First-principles data

MgNa4Se6Si2 (space group #5); r²SCAN; principal EFG component Vzz at the Mg site: 0.23 ×10²¹ V/m²; Mg quadrupolar asymmetry parameter ηQ: 0.43; absolute value of the nuclear quadrupole coupling constant of magnesium: 1.10 MHz; frequency of the uppermost Mg NQR line: 0.319 MHz; principal EFG component Vzz at the Si site: -3.32 ×10²¹ V/m²; Si quadrupolar asymmetry parameter ηQ: 0.07